At the r2SCAN+rVV10 level, amorphous Ge38S33Se29 (remark: a learned potential made the glass) shows a ρ of 3.696 g/cc, a modulus of elasticity in tension of 21.628 GPa, a mean coordination number ⟨r⟩ of 2.733, a bond length averaged over all bonds of 2.319 angstrom and an energy of formation of -0.224 eV per atom.

According to DFT (r2SCAN), trigonal SnBaTeO6 [P312, trigonal] (remark: signs depend on the cell's orientation) has a d14 coefficient of 1.3 pC/N and a d22 coefficient of 1.9 pC/N.

According to DFT (r2SCAN), rhombohedral Sc4PdCu2Ag intermetallic [R-3m, rhombohedral] has a λ_dip (reflectance) of 480 nm and a R_min at the reflectivity dip of 26 %.

At the HSE06+D3 level, villiaumite (NaF) shows a ΔHf of -2.9 eV per atom. Experiment gives NaF (Fm-3m) a formation enthalpy of -573.6 kJ/mol (villiaumite, 298 K).

According to DFT (r2SCAN), cubic Mg6Si2N [Fm-3m, cubic] has a Tc with μ* = 0.10 of 1.9 K and a Tc with μ* = 0.16 of 0.41 K.

At the DFT (r2SCAN) level, RbTaTeO6 [P4122] (elements: metals) shows a minimum swap energy ΔE_swap over pairs of unlike atoms of 0.21 eV.

According to hybrid DFT (HSE06), monoclinic thallium lead nickel oxide Tl2PbNiO6 [C2, monoclinic] has a maximum absolute site-projected moment within Ni spheres of 1.69 μ_B.

At the r2SCAN+U+rVV10 level, CdCl2-type NiCl2 shows a √⟨u²⟩ per Cartesian component for Ni at 0 K of 0.046 angstrom and a √⟨u²⟩ per Cartesian component for Cl at 0 K of 0.053 angstrom.